Simulation summary

Q: What does r2SCAN+rVV10 give for Ba3 Br2 Ge1 [P-3m1]?
A: The mass density is 5.31 g/cm^3 and the cohesive energy is 3.86 eV/atom.

Task: estimate the DFT-PBE result for ordered Sc2Ga0.5Al0.5 [P-6m2].
Answer: mass density 3.65 g/cm^3, energy relative to the most stable decomposition products 3 meV per atom, cohesive energy 4.17 eV/atom and density of states at the Fermi level 1.37 per eV per atom

Q: What does DFT-r2SCAN give for Ac1 K2 Nb2 O7 [I4/mmm]?
A: The mass density is 5.65 g/cm^3, the energy relative to the most stable decomposition products is -42 meV per atom, the cohesive energy is 6.12 eV/atom and the density of states at the Fermi level is 0.09 per eV per atom.

Q: What does DFT-PBE give for Ir4 Li1 Re1 Zn2 [P-6m2]?
A: The mass density is 15.92 g/cm^3, the energy relative to the most stable decomposition products is 58 meV per atom, the cohesive energy is 5.31 eV/atom and the density of states at the Fermi level is 0.76 per eV per atom.

Q: What does DFT-r2SCAN give for Ir1 Ni2 Pt2 Y1 [Cmmm]?
A: The mass density is 13.64 g/cm^3, the cohesive energy is 5.88 eV/atom and the density of states at the Fermi level is 0.718 per eV per atom.

Task: estimate the r2SCAN+rVV10 result for Ag3 Na1 Te2 [P321].
Answer: mass density 6.26 g/cm^3 and cohesive energy 2.90 eV/atom

When HgCl2 (Pnma) is measured, the density is 5.4 g/cm³ (298 K) and the cohesive energy is 1.818 eV per atom (298 K).
Task: estimate the r2SCAN+rVV10 result for mercury dichloride [R-3m].
Answer: mass density 5.92 g/cm^3, energy relative to the most stable decomposition products 26 meV per atom and cohesive energy 1.94 eV/atom

Q: What does r2SCAN+rVV10 give for CuInGeSe4 [I-4]?
A: The mass density is 5.52 g/cm^3, the energy relative to the most stable decomposition products is -7 meV per atom and the cohesive energy is 3.54 eV/atom.

Q: What does r2SCAN+rVV10 give for Ca4 La2 Si1 Te5 [P-3m1]?
A: The mass density is 4.75 g/cm^3, the energy relative to the most stable decomposition products is 13 meV per atom and the cohesive energy is 4.62 eV/atom.

Q: What does DFT-PBE give for Ir1 Pr1 Si1 [P213]?
A: The mass density is 9.21 g/cm^3, the energy relative to the most stable decomposition products is -13 meV per atom and the density of states at the Fermi level is 0.31 per eV per atom.

Q: What does r2SCAN+rVV10 give for Hf3Ta4C6Cl2 [P-3m1]?
A: The mass density is 11.74 g/cm^3, the energy relative to the most stable decomposition products is 46 meV per atom, the cohesive energy is 7.91 eV/atom and the density of states at the Fermi level is 0.21 per eV per atom.

Experiment gives Nb (Im-3m) a density of 8.578 g/cm³ (single crystal, 300 K) and a = 3.307 Å (bcc).
Q: What does DFT-PBEsol give for bcc columbium?
A: The mass density is 8.808 g/cm^3, the avg. NN distance r_NN is 2.834 Å, the cell parameter a is 3.272 Å and the mean bond length between the Nb site and its 8 nearest neighbours is 2.834 Å.